Calculated properties

[r2SCAN meta-GGA] monoclinic Cs3NpO4(OH)2·3H2O (C2/c, no. 15): average self-force constant of Cs = 37 N/m, average self-force constant of Np = 884 N/m, average self-force constant of O = 322 N/m, average self-force constant of H = 251 N/m